First-principles data

r²SCAN with HSE06 band edges gives the Gd<sub>Cd</sub> defect in CdGeAsP in I2<sub>1</sub>2<sub>1</sub>2<sub>1</sub>, No. 24 (growth conditions giving the lowest defect formation energy) a defect formation energy at the valence band maximum (q = 0) of 2.13 eV.
r²SCAN with HSE06 band edges predicts that the V<sub>B</sub> defect in magnesium boron nitride in P4/mmm, No. 123 (growth conditions giving the lowest defect formation energy) (remark: further charges may be stable) has a defect formation energy at the valence band maximum (q = +1) of 3.50 eV, a defect formation energy at the valence band maximum (q = -1) of 3.77 eV, a defect formation energy at the valence band maximum (q = -2) of 4.76 eV and a defect formation energy at the valence band maximum (q = -3) of 6.26 eV.
r²SCAN with HSE06 band edges predicts that the Te<sub>Sb</sub> defect in stibiocolumbite (NbSbO<sub>4</sub>) (growth conditions giving the lowest defect formation energy) has a defect formation energy at the valence band maximum (q = +1) of -1.76 eV, a defect formation energy at the valence band maximum (q = 0) of 1.30 eV and a defect formation energy at the valence band maximum (q = -1) of 3.57 eV.
r²SCAN+rVV10 with HSE06 band edges gives Cr on Zn's site in Sr2ZnP2 in Cmc21 (in the growth that favours it most) a defect formation energy at the valence band maximum (q = +3) of 0.47 eV, a defect formation energy at the valence band maximum (q = +2) of 0.01 eV, a defect formation energy at the valence band maximum (q = +1) of 0.09 eV, a defect formation energy at the valence band maximum (q = 0) of 0.47 eV and a defect formation energy at the valence band maximum (q = -1) of 1.22 eV.
r²SCAN with HSE06 band edges predicts that the La<sub>Sr</sub> defect in Sr<sub>3</sub>Al<sub>2</sub>P<sub>4</sub> in C2/c, No. 15 (4e (0, 0.1, 0.25), under optimal growth conditions for forming this defect) has a defect formation energy at the valence band maximum (q = +1) of -0.83 eV, a defect formation energy at the valence band maximum (q = -1) of 3.20 eV and a defect formation energy at the valence band maximum (q = -2) of 5.71 eV.
r²SCAN with HSE06 band edges predicts that the V<sub>Se</sub> defect in chalcopyrite silver aluminum selenide (growth conditions giving the lowest defect formation energy) has a defect formation energy at the valence band maximum (q = +2) of 0.50 eV, a defect formation energy at the valence band maximum (q = +1) of 2.20 eV, a defect formation energy at the valence band maximum (q = 0) of 2.05 eV, a defect formation energy at the valence band maximum (q = -1) of 3.97 eV and a defect formation energy at the valence band maximum (q = -2) of 6.48 eV.
r²SCAN with HSE06 band edges predicts that the Mg<sub>In</sub> defect in silver indium sulfide in R-3m, No. 166 (growth conditions giving the lowest defect formation energy) (remark: further charges may be stable) has a defect formation energy at the valence band maximum (q = +1) of 1.33 eV and a defect formation energy at the valence band maximum (q = -1) of 0.93 eV.
r²SCAN with HSE06 band edges predicts that F on Se's site in Ca5SeS4 in C2/m (in the growth that favours it most) has a defect formation energy at the valence band maximum (q = +1) of -2.00 eV and a defect formation energy at the valence band maximum (q = 0) of 1.19 eV.
r²SCAN with HSE06 band edges predicts that the Ge<sub>Lu</sub> defect in lutetium pyrogermanate in P-1, No. 2 (most favourable growth environment for this defect, position 2i, (x, y, z) = (0.23, 0.45, 0.24)) has a defect formation energy at the valence band maximum (q = +1) of -1.39 eV, a defect formation energy at the valence band maximum (q = 0) of 1.83 eV and a defect formation energy at the valence band maximum (q = -1) of 4.60 eV.
r²SCAN+rVV10 with HSE06 band edges gives Se on Cd's site in Cd4ZnSe5 in R3m (site 3a at 0 0 0.4, in the growth that favours it most) a defect formation energy at the valence band maximum (q = +2) of 0.90 eV, a defect formation energy at the valence band maximum (q = +1) of 1.03 eV, a defect formation energy at the valence band maximum (q = 0) of 1.48 eV, a defect formation energy at the valence band maximum (q = -1) of 2.78 eV and a defect formation energy at the valence band maximum (q = -2) of 4.17 eV.
r²SCAN with HSE06 band edges gives the V<sub>S</sub> defect in ordered Mg<sub>0.5</sub>Hg<sub>0.25</sub>Zn<sub>0.25</sub>S in I-42m, No. 121 (growth conditions giving the lowest defect formation energy) (remark: further charges may be stable) a defect formation energy at the valence band maximum (q = +2) of -0.41 eV, a defect formation energy at the valence band maximum (q = +1) of 1.38 eV and a defect formation energy at the valence band maximum (q = 0) of 2.15 eV.
r²SCAN with HSE06 band edges predicts that the V<sub>Ba</sub> defect in Ba<sub>2</sub>Si<sub>5</sub>N<sub>8</sub> in Pmn2<sub>1</sub>, No. 31 (Wyckoff position 2a at (0, 0.12, 0), chemical potentials most favourable to the defect) (remark: further charges may be stable) has a defect formation energy at the valence band maximum (q = +2) of 3.53 eV, a defect formation energy at the valence band maximum (q = 0) of 4.40 eV, a defect formation energy at the valence band maximum (q = -1) of 4.58 eV and a defect formation energy at the valence band maximum (q = -2) of 5.78 eV.